First-principles data

## SSe₂Y₂ [Cmcm, orthorhombic]
r2SCAN+SOC results
remark: The undoped crystal's own electrons and holes change the coefficient by 10 μV/K or more up to 10¹⁸ per cm³ at 900 K, and the second set's often at heavier doping and lower temperature too. Those values hang on the gap, and on giving electrons and holes the same relaxation time. r2SCAN usually makes a gap too narrow. HSE06 gives these bands a gap of 1.27 eV
undoped Seebeck coefficient with scattering by density of states (600 K): -130 μV/K
undoped Seebeck coefficient with scattering by density of states (900 K): -143 μV/K

## ordered HgSe₀.₈S₀.₂ [R3m, rhombohedral]
r2SCAN+SOC results
remark: The undoped crystal's own electrons and holes change the coefficient by 10 μV/K or more up to 10¹⁹ per cm³ at 300 K, up to 10²⁰ at 600 K and up to 10²⁰ at 900 K, and the second set's often at heavier doping and lower temperature too. Those values, of which some even have their sign reversed, hang on the overlap, and on giving electrons and holes the same relaxation time. r2SCAN can close a real gap
undoped Seebeck coefficient with scattering by density of states (300 K): -120 μV/K
undoped Seebeck coefficient with scattering by density of states (600 K): -96 μV/K
undoped Seebeck coefficient with scattering by density of states (900 K): -82 μV/K

## CInZr₂ MAX phase
HSE06+SOC results
undoped Seebeck coefficient with scattering by density of states (300 K): -14 μV/K
undoped Seebeck coefficient with scattering by density of states (600 K): -18 μV/K
undoped Seebeck coefficient with scattering by density of states (900 K): -17 μV/K

## NaCl-type terbium phosphide
hybrid DFT (HSE06) results
undoped Seebeck coefficient with scattering by density of states (300 K): -5 μV/K
undoped Seebeck coefficient with scattering by density of states (600 K): -10 μV/K
undoped Seebeck coefficient with scattering by density of states (900 K): -14 μV/K

## HfSSe [P3m1, trigonal]
r2SCAN+SOC results
remark: The undoped crystal's own electrons and holes change the coefficient by 10 μV/K or more up to 10¹⁸ per cm³ at 900 K, and the second set's often at heavier doping and lower temperature too. Those values hang on the gap, and on giving electrons and holes the same relaxation time. r2SCAN usually makes a gap too narrow. HSE06 gives these bands a gap of 1.28 eV
undoped Seebeck coefficient with scattering by density of states (600 K): 592 μV/K
undoped Seebeck coefficient with scattering by density of states (900 K): 355 μV/K

## 4H-ZnSe [P63mc]
r2SCAN+SOC results
undoped Seebeck coefficient with scattering by density of states (900 K): -990 μV/K

## Ag₃Hg₂In₃Te₈ [P-4, tetragonal]
r2SCAN+SOC results
remark: The undoped crystal's own electrons and holes change the coefficient by 10 μV/K or more up to 10¹⁸ per cm³ at 300 K, up to 10¹⁹ at 600 K and up to 10¹⁹ at 900 K, and the second set's often at heavier doping and lower temperature too. Those values, of which some even have their sign reversed, hang on the gap, and on giving electrons and holes the same relaxation time. r2SCAN usually makes a gap too narrow. HSE06 gives these bands a gap of 0.48 eV
undoped Seebeck coefficient with scattering by density of states (300 K): -143 μV/K
undoped Seebeck coefficient with scattering by density of states (600 K): -72 μV/K
undoped Seebeck coefficient with scattering by density of states (900 K): -55 μV/K

## AsBePSi [Cc, monoclinic]
HSE06+SOC results
undoped Seebeck coefficient with scattering by density of states (900 K): -120 μV/K

## Rb₂Se₄Te [C2/m, monoclinic]
HSE06+SOC results
undoped Seebeck coefficient with scattering by density of states (900 K): -704 μV/K

## Bi₂GeTe₄ [R-3m, rhombohedral]
HSE06+SOC results
undoped Seebeck coefficient with scattering by density of states (300 K): -102 μV/K
undoped Seebeck coefficient with scattering by density of states (600 K): -57 μV/K
undoped Seebeck coefficient with scattering by density of states (900 K): -41 μV/K

## Cd4ZnS5 [R3m]
r2SCAN+SOC results
undoped Seebeck coefficient with scattering by density of states (900 K): -886 μV/K

## BaMg₂Pb₂ [P4/nmm, tetragonal]
r2SCAN+SOC results
remark: The undoped crystal's own electrons and holes change the coefficient by 10 μV/K or more up to 10²¹ per cm³ at 300 K, up to 10²¹ at 600 K and up to 10²¹ at 900 K, and the second set's often at heavier doping and lower temperature too. Those values, of which some even have their sign reversed, hang on the overlap, and on giving electrons and holes the same relaxation time. r2SCAN can close a real gap. HSE06 gives these bands no gap
undoped Seebeck coefficient with scattering by density of states (300 K): -39 μV/K
undoped Seebeck coefficient with scattering by density of states (600 K): -58 μV/K
undoped Seebeck coefficient with scattering by density of states (900 K): -70 μV/K

## InNbO₃ [R-3, rhombohedral]
HSE06+SOC results
undoped Seebeck coefficient with scattering by density of states (900 K): 832 μV/K

## indium(I) chloride (InCl) [Cmcm, orthorhombic]
HSE06+SOC results
undoped Seebeck coefficient with scattering by density of states (900 K): 65 μV/K

## BaAg2SiTe3S [Cm]
HSE06+SOC results
undoped Seebeck coefficient with scattering by density of states (600 K): 101 μV/K
undoped Seebeck coefficient with scattering by density of states (900 K): 75 μV/K

## As₃Ga₂In [Cc, monoclinic]
HSE06+SOC results
undoped Seebeck coefficient with scattering by density of states (600 K): -749 μV/K
undoped Seebeck coefficient with scattering by density of states (900 K): -488 μV/K